formula	space group	functional	remark	result
orthorhombic Sn2PbS2Se	#36	DFT (LDA)	-	volume of the conventional unit cell 598.7 Å³; number of formula units Z 4; volume per atom 24.95 Å³
hexagonal Rh3BiS6	#176	r2SCAN+rVV10	-	volume of the conventional unit cell (20 atoms) 366.8 Å³; volume per atom 18.34 Å³
Ba5SrS3I6	Cm	rVV10	-	volume of the conventional unit cell 1242 Å³; number of atoms in the cell 30
MgZn2Se3	P63mc	DFT (r2SCAN)	-	volume of the conventional unit cell (Z = 2) 287.0 Å³
tetragonal RuNa3H7	#136	DFT (r2SCAN)	-	volume of the conventional unit cell 470.8 Å³; number of formula units Z 4
trigonal La3CO2	#164	r2SCAN+rVV10	-	volume of the conventional unit cell 110.6 Å³; number of atoms in the cell 6; volume per atom 18.44 Å³
trigonal W2NaCs3O6S2	#164	DFT (r2SCAN)	-	volume of the conventional unit cell 335.2 Å³; number of formula units Z 1
monoclinic Mg6SSe2Te3	#6	DFT (r2SCAN)	-	volume of the conventional unit cell 348.9 Å³; number of formula units Z 1; volume per atom 29.08 Å³
tetragonal In3Rh2Fe	#123	DFT-PBEsol	not the ground state	volume of the conventional unit cell (6 atoms) 96.06 Å³
PtMo2S3Se3	P3m1	SCAN+rVV10	-	volume of the conventional unit cell (Z = 1) 178.0 Å³
neighborite (MgNaF3)	-	vdW-DF2	-	volume of the conventional unit cell 235.0 Å³; number of formula units Z 4; volume per atom 11.75 Å³
BaAsO3	P1	DFT (r2SCAN)	-	volume of the conventional unit cell (Z = 2) 184.9 Å³; volume per atom 18.49 Å³
TaW2Pt	Fm-3m	EAM (force field)	-	volume of the conventional unit cell (16 atoms) 267.9 Å³
rhombohedral SnSrSe2	#166	PET-OMAD-S (machine-learned potential)	-	volume of the conventional unit cell (hexagonal axes) 341.6 Å³; number of formula units Z 3; volume per atom 28.47 Å³
Hf2Zr2MoWIr2	P-4m2	DFT (LDA)	-	volume of the conventional unit cell 135.3 Å³; number of formula units Z 1; volume per atom 16.92 Å³
rhodochrosite (MnCO3)	-	DFT-PBE	-	volume of the conventional unit cell (hexagonal axes, Z = 6) 315.2 Å³
tetragonal WCu2Te4	#121	DFT (r2SCAN)	-	volume of the conventional unit cell 410.2 Å³; number of atoms in the cell 14; volume per atom 29.30 Å³
Al7NAs6	R3	PET-OMat-S (machine-learned potential)	-	volume of the conventional unit cell (hexagonal axes, 42 atoms) 880.9 Å³
orthorhombic Mn2Zr3Si3	#63	DFT (r2SCAN)	-	volume of the conventional unit cell 533.1 Å³; number of formula units Z 4
BaSrNi4Ge2	P-6m2	DFT (r2SCAN)	-	volume of the conventional unit cell 158.2 Å³; number of formula units Z 1
orthorhombic NbTaO5	#25	SevenNet-0 (machine-learned potential)	-	volume of the conventional unit cell 201.8 Å³; number of atoms in the cell 14
monoclinic WNb7Li24O32	#8	HSEsol	-	volume of the conventional unit cell 1152 Å³; number of formula units Z 2
Ca2LaYGa4Si4	C2/m	hybrid DFT (HSE06)	-	volume of the conventional unit cell (24 atoms) 518.8 Å³
trigonal SiGe3	#156	LAK	-	volume of the conventional unit cell 185.2 Å³; number of atoms in the cell 8
BaB2O4	I422	DFT (r2SCAN)	-	volume of the conventional unit cell 226.8 Å³; number of formula units Z 2
Ta4Pd5Pt	Cmmm	DFT-PBEsol	-	volume of the conventional unit cell 311.6 Å³; number of formula units Z 2
CaI2	Pnnm	DFT (r2SCAN)	-	volume of the conventional unit cell (Z = 2) 250.5 Å³
Cu4Al5	P-1	DFT (r2SCAN)	-	volume of the conventional unit cell 121.9 Å³; number of formula units Z 1
tetragonal ZrBe12	#139	DFT-PBEsol	-	volume of the conventional unit cell 234.6 Å³; number of formula units Z 2
rhombohedral HgPtF6	#148	DFT (LDA)	-	volume of the conventional unit cell (hexagonal axes, Z = 3) 315.5 Å³
B2 RuAl	Pm-3m	DFT-PBE	-	volume of the conventional unit cell (2 atoms) 27.09 Å³
monoclinic YGe2	#11	vdW-DF3-opt1	-	volume of the conventional unit cell (6 atoms) 124.6 Å³